First-principles data

Calculations on In3AsSe3 (Cm) with r2SCAN+rVV10 and r2SCAN (remark: signs depend on the cell's orientation) yield a piezoelectric stress coefficient (e11) of 0.20 C/m², a piezoelectric stress coefficient (e12) of 0.06 C/m², a piezoelectric stress coefficient (e13) of -0.06 C/m², a piezoelectric stress coefficient (e15) of 0.12 C/m², a piezoelectric stress coefficient (e24) of 0.11 C/m² and a piezoelectric stress coefficient (e26) of 0.03 C/m².

With r2SCAN, we obtain for In5Bi (R32) a unscreened plasma energy of free electrons of 7.18 eV, a least unscreened plasma energy over polarisations of 5.83 eV, a lowest plasmon of 11.10 eV, a plasmonic quality −ε1/ε2 at 633 nm of 1.7, a sunlight absorbed by an opaque piece of 15 % and a daylight through a 10 nm film of 13 %.